Calculated properties

Formula & Space group & Theory & Result \\
\hline
MnHf3Te8 & R-3m & r2SCAN+rVV10 & average partial charge on manganese by Bader partitioning 0.92 e; average partial charge on hafnium by Bader partitioning 1.81 e; average partial charge on tellurium by Bader partitioning -0.79 e \\
Rh2V3 & I4/mmm & DFT-r2SCAN & average partial charge on vanadium by Bader partitioning 0.52 e; average partial charge on rhodium by Bader partitioning -0.78 e \\